{"compound": "orthorhombic SrI2", "space_group": "Pnma", "method": "r2SCAN and r2SCAN+rVV10", "static dielectric constant κ": 6}
{"compound": "trigonal RbMoSeO6", "space_group": "P312", "system": "constrained to the RbMoTeO6 lattice", "method": "r2SCAN", "remark": "doubtful: a missing or small moment may come from starting with too little spin, or none", "density of states within about 0.2 eV of the Fermi energy [states/eV per atom]": 0.172}
{"compound": "Ba3Ga2SnO8", "space_group": "P-3m1", "system": "119Sn Mössbauer spectrum", "method": "r2SCAN", "δIS (Sn, rel. to CaSnO3 or SnO2) [mm/s]": 0.03, "Sn quadrupole splitting [mm/s]": 0.10, "electric field gradient Vzz at Sn [×10²¹ V/m²]": -1.15, "(Vxx − Vyy)/Vzz at the Sn site": 0.00}
{"compound": "6H-perovskite Ba3NiIr2O9", "method": "r2SCAN+U", "(Vxx − Vyy)/Vzz at the Ni site": 0.00}